According to r2SCAN+rVV10 shifted to the HSE06 gap, trigonal RbK₃Na₂Bi₂ [P3m1] has a calculated absorption threshold measured from the band-gap energy of 0.20 eV, a lowest photon energy with direct absorption coefficient α_dir ≥ 10 μm⁻¹ of 1.83 eV, an α at 589 nm (direct transitions only) of 33 per μm and a maximum theoretical PV efficiency for a 0.5-micrometer-thick absorber (direct absorption only) of 9.3 %.
At the r2SCAN+rVV10 shifted to the HSE06 gap level, orthorhombic Au₄ICl₃ [Cmm2] shows a calculated absorption threshold measured from the band-gap energy of 0.57 eV, a lowest photon energy with direct absorption coefficient α_dir ≥ 10 μm⁻¹ of 3.55 eV, an α at 589 nm (direct transitions only) of 0.00 per μm and a maximum theoretical PV efficiency for a 0.5-micrometer-thick absorber (direct absorption only) of 5.3 %.
According to r2SCAN+rVV10 shifted to the HSE06 gap, rhombohedral K₄ScPu₃Te₈ [R3̄m] has a calculated absorption threshold measured from the band-gap energy of 0.01 eV, a lowest photon energy with direct absorption coefficient α_dir ≥ 10 μm⁻¹ of 2.32 eV, an α at 589 nm (direct transitions only) of 2.3 per μm and a maximum theoretical PV efficiency for a 0.5-micrometer-thick absorber (direct absorption only) of 27.2 %.
According to r2SCAN+rVV10 shifted to the HSE06 gap, Sr4GeAs4 [P42/nmc] has a calculated absorption threshold measured from the band-gap energy of 0.63 eV, a lowest photon energy with direct absorption coefficient α_dir ≥ 10 μm⁻¹ of 1.94 eV, an α at 589 nm (direct transitions only) of 13 per μm and a maximum theoretical PV efficiency for a 0.5-micrometer-thick absorber (direct absorption only) of 14.3 %.
According to r2SCAN shifted to the HSE06 gap + spin-orbit coupling, orthorhombic Cs₂RbGaBi₂ [Ibam] has a calculated absorption threshold measured from the band-gap energy of 0.05 eV, a lowest photon energy with direct absorption coefficient α_dir ≥ 10 μm⁻¹ of 1.21 eV, an α at 589 nm (direct transitions only) of 24 per μm and a maximum theoretical PV efficiency for a 0.5-micrometer-thick absorber (direct absorption only) of 5.8 %.
According to r2SCAN shifted to the HSE06 gap, monoclinic Na₂CeNpS₄ [P2/m] has a calculated absorption threshold measured from the band-gap energy of 0.16 eV, a lowest photon energy with direct absorption coefficient α_dir ≥ 10 μm⁻¹ of 2.76 eV, an α at 589 nm (direct transitions only) of 0.052 per μm and a maximum theoretical PV efficiency for a 0.5-micrometer-thick absorber (direct absorption only) of 14.5 %.
At the r2SCAN+U shifted to the HSE06 gap level, triclinic V₂MoSiO₆ [P1] shows a calculated absorption threshold measured from the band-gap energy of 0.18 eV, a lowest photon energy with direct absorption coefficient α_dir ≥ 10 μm⁻¹ of 2.16 eV, an α at 589 nm (direct transitions only) of 7.0 per μm and a maximum theoretical PV efficiency for a 0.5-micrometer-thick absorber (direct absorption only) of 19.4 %.
According to r2SCAN+rVV10 shifted to the HSE06 gap, δ-GaSe has a calculated absorption threshold measured from the band-gap energy of 0.25 eV, a lowest photon energy with direct absorption coefficient α_dir ≥ 10 μm⁻¹ of 3.56 eV, an α at 589 nm (direct transitions only) of 0.98 per μm and a maximum theoretical PV efficiency for a 0.5-micrometer-thick absorber (direct absorption only) of 17.7 %.
According to r2SCAN shifted to the HSE06 gap, orthorhombic FrK₂PtO₂ [Pnnm] has a calculated absorption threshold measured from the band-gap energy of 0.04 eV, a lowest photon energy with direct absorption coefficient α_dir ≥ 10 μm⁻¹ of 3.92 eV, an α at 589 nm (direct transitions only) of 0.00 per μm and a maximum theoretical PV efficiency for a 0.5-micrometer-thick absorber (direct absorption only) of 10.0 %.
According to r2SCAN shifted to the HSE06 gap + spin-orbit coupling, trigonal AgNpTiO₆ [P3̄1c] has a calculated absorption threshold measured from the band-gap energy of 0.06 eV, a lowest photon energy with direct absorption coefficient α_dir ≥ 10 μm⁻¹ of 1.86 eV, an α at 589 nm (direct transitions only) of 27 per μm and a maximum theoretical PV efficiency for a 0.5-micrometer-thick absorber (direct absorption only) of 25.3 %.
According to r2SCAN+rVV10 shifted to the HSE06 gap, monoclinic In₃ZrCl₇ [Cm] has a calculated absorption threshold measured from the band-gap energy of 0.09 eV, a lowest photon energy with direct absorption coefficient α_dir ≥ 10 μm⁻¹ of 3.01 eV, an α at 589 nm (direct transitions only) of 0.00 per μm and a maximum theoretical PV efficiency for a 0.5-micrometer-thick absorber (direct absorption only) of 9.7 %.
At the r2SCAN shifted to the HSE06 gap level, tetragonal Cs₂TcOF₅ [I4mm] shows a calculated absorption threshold measured from the band-gap energy of 0.13 eV, a lowest photon energy with direct absorption coefficient α_dir ≥ 10 μm⁻¹ of 5.59 eV, an α at 589 nm (direct transitions only) of 0.00 per μm and a maximum theoretical PV efficiency for a 0.5-micrometer-thick absorber (direct absorption only) of 4.2 %.
According to r2SCAN+U shifted to the HSE06 gap, triclinic La₄MgTi₃O₁₂ [P1̄] has a calculated absorption threshold measured from the band-gap energy of 0.14 eV, a lowest photon energy with direct absorption coefficient α_dir ≥ 10 μm⁻¹ of 1.82 eV and a maximum theoretical PV efficiency for a 0.5-micrometer-thick absorber (direct absorption only) of 26.6 %.
At the r2SCAN+U+rVV10 shifted to the HSE06 gap level, triclinic TlCuCoCl₅ [P1] shows a calculated absorption threshold measured from the band-gap energy of 0.06 eV, an α at 589 nm (direct transitions only) of 4.2 per μm and a maximum theoretical PV efficiency for a 0.5-micrometer-thick absorber (direct absorption only) of 21.7 %.
According to r2SCAN+U shifted to the HSE06 gap, orthorhombic Cs₃CrF₇ [Pbam] has a calculated absorption threshold measured from the band-gap energy of 2.20 eV, a lowest photon energy with direct absorption coefficient α_dir ≥ 10 μm⁻¹ of 4.90 eV, an α at 589 nm (direct transitions only) of 0.00 per μm and a maximum theoretical PV efficiency for a 0.5-micrometer-thick absorber (direct absorption only) of 2.0 %.
At the r2SCAN+rVV10 shifted to the HSE06 gap level, orthorhombic CsBiCdTe₃ [Cmcm] shows a calculated absorption threshold measured from the band-gap energy of 0.28 eV, a lowest photon energy with direct absorption coefficient α_dir ≥ 10 μm⁻¹ of 1.95 eV and a maximum theoretical PV efficiency for a 0.5-micrometer-thick absorber (direct absorption only) of 24.1 %.
At the r2SCAN+rVV10 shifted to the HSE06 gap level, Cs2HfBi2 [Ibam] shows a calculated absorption threshold measured from the band-gap energy of 0.30 eV, a lowest photon energy with direct absorption coefficient α_dir ≥ 10 μm⁻¹ of 1.26 eV, an α at 589 nm (direct transitions only) of 16 per μm and a maximum theoretical PV efficiency for a 0.5-micrometer-thick absorber (direct absorption only) of 17.5 %.
At the r2SCAN shifted to the HSE06 gap level, monoclinic RbAu(N₃)₄ [C2/c] shows a calculated absorption threshold measured from the band-gap energy of 0.09 eV, a lowest photon energy with direct absorption coefficient α_dir ≥ 10 μm⁻¹ of 3.22 eV, an α at 589 nm (direct transitions only) of 0.00 per μm and a maximum theoretical PV efficiency for a 0.5-micrometer-thick absorber (direct absorption only) of 7.6 %.
According to r2SCAN shifted to the HSE06 gap, chalcopyrite CuAlSe2 [I-42d] has a calculated absorption threshold measured from the band-gap energy of 0.14 eV, a lowest photon energy with direct absorption coefficient α_dir ≥ 10 μm⁻¹ of 3.60 eV, an α at 589 nm (direct transitions only) of 0.00 per μm and a maximum theoretical PV efficiency for a 0.5-micrometer-thick absorber (direct absorption only) of 13.6 %.
According to r2SCAN+U shifted to the HSE06 gap, triclinic NiCr₂Ti₃(PO₄)₆ [P1] has a calculated absorption threshold measured from the band-gap energy of 0.04 eV, a lowest photon energy with direct absorption coefficient α_dir ≥ 10 μm⁻¹ of 4.54 eV, an α at 589 nm (direct transitions only) of 4.4 per μm and a maximum theoretical PV efficiency for a 0.5-micrometer-thick absorber (direct absorption only) of 20.0 %.
At the r2SCAN shifted to the HSE06 gap level, monoclinic Li₂Cu₂NpSe₄ [C2/m] shows a calculated absorption threshold measured from the band-gap energy of 0.21 eV, a lowest photon energy with direct absorption coefficient α_dir ≥ 10 μm⁻¹ of 1.99 eV, an α at 589 nm (direct transitions only) of 13 per μm and a maximum theoretical PV efficiency for a 0.5-micrometer-thick absorber (direct absorption only) of 23.8 %.
According to r2SCAN+U+rVV10 shifted to the HSE06 gap, Cs3W2NCl10 [I4/mmm] has a calculated absorption threshold measured from the band-gap energy of 1.31 eV, a lowest photon energy with direct absorption coefficient α_dir ≥ 10 μm⁻¹ of 2.89 eV, an α at 589 nm (direct transitions only) of 0.076 per μm and a maximum theoretical PV efficiency for a 0.5-micrometer-thick absorber (direct absorption only) of 3.9 %.
According to r2SCAN shifted to the HSE06 gap, monoclinic CdSbS₂Br [C2/m] has a calculated absorption threshold measured from the band-gap energy of 0.41 eV, a lowest photon energy with direct absorption coefficient α_dir ≥ 10 μm⁻¹ of 3.05 eV, an α at 589 nm (direct transitions only) of 0.00 per μm and a maximum theoretical PV efficiency for a 0.5-micrometer-thick absorber (direct absorption only) of 9.4 %.
According to r2SCAN+rVV10 shifted to the HSE06 gap, orthorhombic RbSO₂Br [Pmmn] has a calculated absorption threshold measured from the band-gap energy of 0.01 eV, a lowest photon energy with direct absorption coefficient α_dir ≥ 10 μm⁻¹ of 2.71 eV, an α at 589 nm (direct transitions only) of 0.00 per μm and a maximum theoretical PV efficiency for a 0.5-micrometer-thick absorber (direct absorption only) of 8.6 %.
According to r2SCAN+rVV10 shifted to the HSE06 gap, Rb4P2Se9 [C2/c] has a calculated absorption threshold measured from the band-gap energy of 0.13 eV, a lowest photon energy with direct absorption coefficient α_dir ≥ 10 μm⁻¹ of 2.94 eV, an α at 589 nm (direct transitions only) of 0.00 per μm and a maximum theoretical PV efficiency for a 0.5-micrometer-thick absorber (direct absorption only) of 12.2 %.
According to r2SCAN shifted to the HSE06 gap, Na2TmSbS4 [P2/m] (remark: 4f levels left out) has a calculated absorption threshold measured from the band-gap energy of 0.25 eV, a lowest photon energy with direct absorption coefficient α_dir ≥ 10 μm⁻¹ of 3.03 eV, an α at 589 nm (direct transitions only) of 0.00 per μm and a maximum theoretical PV efficiency for a 0.5-micrometer-thick absorber (direct absorption only) of 12.8 %.
According to r2SCAN+U shifted to the HSE06 gap, monoclinic Na₂UMoO₆ [P2₁/c] has a calculated absorption threshold measured from the band-gap energy of 0.53 eV, a lowest photon energy with direct absorption coefficient α_dir ≥ 10 μm⁻¹ of 1.74 eV, an α at 589 nm (direct transitions only) of 16 per μm and a maximum theoretical PV efficiency for a 0.5-micrometer-thick absorber (direct absorption only) of 15.2 %.
According to r2SCAN+rVV10 shifted to the HSE06 gap, Hg2PaBr4 [C2/m] has a calculated absorption threshold measured from the band-gap energy of 0.38 eV, a lowest photon energy with direct absorption coefficient α_dir ≥ 10 μm⁻¹ of 3.63 eV, an α at 589 nm (direct transitions only) of 3.8 per μm and a maximum theoretical PV efficiency for a 0.5-micrometer-thick absorber (direct absorption only) of 24.7 %.
At the r2SCAN+rVV10 shifted to the HSE06 gap level, tetragonal Cs₂SrYbSb₂ [P4̄m2] shows a calculated absorption threshold measured from the band-gap energy of 0.22 eV, a lowest photon energy with direct absorption coefficient α_dir ≥ 10 μm⁻¹ of 2.69 eV, an α at 589 nm (direct transitions only) of 0.85 per μm and a maximum theoretical PV efficiency for a 0.5-micrometer-thick absorber (direct absorption only) of 18.3 %.
According to r2SCAN+rVV10 shifted to the HSE06 gap, Cs2Rb4BiSb [P-6m2] has a calculated absorption threshold measured from the band-gap energy of 0.21 eV, a lowest photon energy with direct absorption coefficient α_dir ≥ 10 μm⁻¹ of 1.58 eV, an α at 589 nm (direct transitions only) of 21 per μm and a maximum theoretical PV efficiency for a 0.5-micrometer-thick absorber (direct absorption only) of 7.5 %.
According to r2SCAN+rVV10 shifted to the HSE06 gap, LiRhI4 [C2/m] has a calculated absorption threshold measured from the band-gap energy of 0.56 eV, a lowest photon energy with direct absorption coefficient α_dir ≥ 10 μm⁻¹ of 2.01 eV, an α at 589 nm (direct transitions only) of 24 per μm and a maximum theoretical PV efficiency for a 0.5-micrometer-thick absorber (direct absorption only) of 16.4 %.
At the r2SCAN+rVV10 shifted to the HSE06 gap level, Bi2GeS4 [R-3m] shows a calculated absorption threshold measured from the band-gap energy of 0.44 eV, a lowest photon energy with direct absorption coefficient α_dir ≥ 10 μm⁻¹ of 2.04 eV, an α at 589 nm (direct transitions only) of 18 per μm and a maximum theoretical PV efficiency for a 0.5-micrometer-thick absorber (direct absorption only) of 23.4 %.